Simulation summary

Task: estimate the r2SCAN result for orthorhombic SnSrBaGe [Amm2, no. 38].
Answer: elastic stiffness constant C44 18.2 GPa, elastic stiffness constant C55 18.2 GPa and elastic stiffness constant C66 37.2 GPa

Q: What does r2SCAN+rVV10 give for monoclinic InMg2CuSe4 [Cm, no. 8]?
A: The root-mean-square displacement of Cu along one axis at 298 K is 0.160 angstrom, the root-mean-square displacement of Mg along one axis at 298 K is 0.136 angstrom, the root-mean-square displacement of In along one axis at 298 K is 0.130 angstrom and the root-mean-square displacement of Se along one axis at 298 K is 0.126 angstrom.

Task: estimate the r2SCAN result for BeFeS2 [R3m] (remark: the magnetic order is undecided).
Answer: max. atomic moment 3.06 Bohr magnetons and magnetisation μ0M 0.00 T

Q: What does r2SCAN give for Zr hopping between interstitial positions in orthorhombic Si2N2O [Cmc2_1, no. 36] (charge state +2, unpaired electrons: 2)?
A: The migration barrier along [0 0 1] is 1.24 eV and the diffusion barrier in the (1 0 0) plane (upper limit) is 4.19 eV.

Q: What does PET-OMAD-S (machine-learned potential) give for orthorhombic Pd4LaSrAs4 [Cmmm, no. 65]?
A: The S-wave velocity of the polycrystalline material is 2.112 km s⁻¹ and the Debye temperature (elastic) is 263.2 K.

Q: What does r2SCAN+rVV10 give for monoclinic C3H15Cl3MnNO3P [P2_1, no. 4]?
A: The elastic stiffness constant C44 is 11.4 GPa, the elastic stiffness constant C55 is 13.0 GPa, the elastic stiffness constant C66 is 8.8 GPa, the elastic stiffness constant C15 is 2.3 GPa, the elastic stiffness constant C25 is -1.2 GPa and the elastic stiffness constant C35 is 3.1 GPa.

Q: What does rigid-ion Morse (force field) give for orthorhombic SnZnO3 [Amm2, no. 38]?
A: The lowest ω_opt(Γ) (< 0 if imaginary) is -56.89 cm^-1.

Task: estimate the r2SCAN + spin-orbit coupling result for free holes in tetragonal AlGaCu2Te4 [I-4, no. 82] (remark: The undoped crystal's own electrons and holes change the coefficient by 10 μV/K or more up to 10¹⁸ per cm³ at 900 K, and the second set's often at heavier doping and lower temperature too. Those values hang on the gap, and on giving electrons and holes the same relaxation time. r2SCAN usually makes a gap too narrow. HSE06 gives these bands a gap of 1.39 eV).
Answer: Seebeck coefficient at 900 K and a carrier concentration of 1e+18 cm⁻³ 444 μV/K, Seebeck coefficient at 900 K and a carrier concentration of 1e+19 cm⁻³ 422 μV/K, Seebeck coefficient at 900 K and a carrier concentration of 1e+20 cm⁻³ 238 μV/K and Seebeck coefficient at 900 K and a carrier concentration of 1e+21 cm⁻³ 104 μV/K

Q: What does r2SCAN give for the 119Sn Mössbauer spectrum of SrAu3Sn2 [C2/m]?
A: The ⟨δ⟩ relative to CaSnO3 or SnO2 is 2.12 mm/s.

Task: estimate the r2SCAN+rVV10 with HSE06 band edges result for orthorhombic Bi2Se3 [Pnma].
Answer: p-type Fermi-level pinning energy relative to the valence band maximum 0.27 eV and EC − EF at the n-type dopability limit 0.08 eV

Task: estimate the PBEsol result for orthorhombic Si3C2Ge [Imm2, no. 44].
Answer: lowest ω_opt(Γ) (< 0 if imaginary) 150.2 cm^-1

Q: What does r2SCAN with HSE06 band edges give for Te on Sb's site in Hf2Pd2AlSb [I-42d] (in the growth that favours it most)?
A: The formation energy (charge +1, Fermi level at VBM) is 0.44 eV and the formation energy (charge 0, Fermi level at VBM) is 1.11 eV.

Q: What does r2SCAN give for tetragonal Ga5ZnCo2 [P4_2/m, no. 84] (remark: metallic, and in good metals electrons carry most of the heat)?
A: The K/G is 1.58, the longitudinal wave speed cL is 5.36 km s⁻¹, the transverse speed of sound is 3.14 km s⁻¹, the Debye velocity is 3.48 km s⁻¹, the Debye characteristic temperature is 418 K and the glass limit of κ_lat is 1.1 W/m·K.

Task: estimate the r2SCAN result for monoclinic ZrScSr2O6 [C2/m, no. 12].
Answer: Curie temperature TC 130 K, magnetic transition temperature from mean-field theory (MFT) 168 K, TCW 168 K and spin-wave bandwidth 778 meV

Q: What does r2SCAN give for orthorhombic AlRu4Sc3 [Pmmm, no. 47]?
A: The Sc 3d electron count per atom (filled states) is 1.8, the occupied Sc 3d band center relative to the Fermi level is -1.93 eV, the Ru 4d electron count per atom (filled states) is 7.6, the occupied Ru 4d band center relative to the Fermi level is -1.78 eV, the Al 3p electron count per atom (filled states) is 2.1 and the occupied Al 3p band center relative to the Fermi level is -3.02 eV.

Q: What does r2SCAN give for tetragonal CuPt9Nb2 [P4/mmm, no. 123]?
A: The interband imaginary permittivity ε″ at 3 eV is 27 and the interband imaginary permittivity ε″ at 5 eV is 7.3.

Q: What does r2SCAN+rVV10 give for the (20-1) surface plane of monoclinic C6H2Cl3OTl [C2/c, no. 15] (top layer HCl (out of TlHOCl), then C, C, Cl (out of HCl), C, C, H (out of HCl), C, C, TlO (out of TlHOCl) and Cl)?
A: The surface energy is 0.18 J/m2.

Task: estimate the r2SCAN+rVV10 result for MgGeAs2(001) covered by NbGa3(001).
Answer: shortest interatomic distance across the interface 2.49 angstrom and interface dipole potential step ΔV -0.45 eV

Q: What does r2SCAN+U give for monoclinic MgCo2P2O8 [P2_1/c, no. 14]?
A: The nearest-neighbour bond length d(P–O) is 1.53 angstrom, the nearest-neighbour bond length d(Co–O) is 1.98 angstrom and the nearest-neighbour bond length d(Mg–O) is 2.02 angstrom.

Q: What does r2SCAN give for hexagonal Ga2Th [P6/mmm, no. 191]?
A: The unscreened Drude plasma frequency ħω_p is 2.89 eV, the smallest eigenvalue of the unscreened plasma frequency tensor is 2.59 eV, the first (lowest) plasmon energy is 14.24 eV, the plasmonic FOM (−Re ε/Im ε) at 633 nm is 0.06, the opaque-surface solar absorptance α_sol is 43 % and the T_vis of a 10 nm film is 24 %.

Q: What does HSE06 give for monoclinic Sr6AsP2N [P2_1/c, no. 14]?
A: The calculated bandgap is 1.43 eV.

Task: estimate the r2SCAN result for orthorhombic AlCaBa2Ge2 [Ibam, no. 72].
Answer: (ρλ)_max (worst transport axis) 66.2 ×10⁻¹⁶ Ω m² and transport spin polarisation 50 %

Task: estimate the r2SCAN result for tetragonal Ga2InPt9 [P4/mmm, no. 123].
Answer: Ga quadrupolar coupling magnitude 1.77 MHz and frequency of the uppermost Ga NQR line 0.887 MHz

Task: estimate the r2SCAN+rVV10 result for SrCO3(001) covered by TiO2(101) (I4_1/amd).
Answer: separation work 0.787 J/m2, shortest interatomic distance across the interface 2.06 angstrom and interface dipole potential step ΔV 2.10 eV

Task: estimate the r2SCAN result for tetragonal AuRh5 [P4/mmm, no. 123].
Answer: electronic DOS in a window of about ±0.2 eV centered on the Fermi energy 1.309 states/eV per atom

Q: What does r2SCAN give for rhombohedral Sn2Fe3Nb2 [R3m, no. 160]?
A: The calculated bandgap is 0.75 eV.

Task: estimate the r2SCAN result for LiCd4Ge5O14(OH) [P-1].
Answer: electric field gradient Vzz at Li 0.126 ×10²¹ V/m², Li quadrupolar asymmetry parameter ηQ 0.26, Li quadrupolar coupling magnitude 0.121 MHz, frequency of the uppermost Li NQR line 0.061 MHz, electric field gradient Vzz at H 1.58 ×10²¹ V/m² and H quadrupolar asymmetry parameter ηQ 0.22

Q: What does r2SCAN+rVV10 with HSE06 band edges give for 1L-MgAl2S4/1L-SnSb2Te4?
A: The electron barrier from the bottom layer into the top layer is 1.44 eV.

Task: estimate the r2SCAN+rVV10 result for La3SbS5Cl2 [Cc].
Answer: S 3p electron count per atom (filled states) 4.7, VBM-referenced center of mass of the occupied S 3p partial DOS -1.79 eV, Cl 3p electron count per atom (filled states) 5.5 and VBM-referenced center of mass of the occupied Cl 3p partial DOS -2.78 eV

Task: estimate the r2SCAN+rVV10 result for rhombohedral Sn3P4 [R-3m, no. 166].
Answer: real part ε1 of the complex permittivity for 633 nm light 12 and dielectric loss factor ε″ at 633 nm wavelength 17

Task: estimate the r2SCAN+U result for the (110) surface plane of β-CoB4O7 (top layer BO, then 3 O).
Answer: perpendicular relaxation of the outermost oxygen atoms away from the slab's central plane -0.04 angstrom and perpendicular relaxation of the outermost boron atoms away from the slab's central plane -0.33 angstrom

Q: What does r2SCAN give for monoclinic VCe8S17 [C2/m, no. 12]?
A: The net magnetic moment μ is 0.12 Bohr magnetons per atom.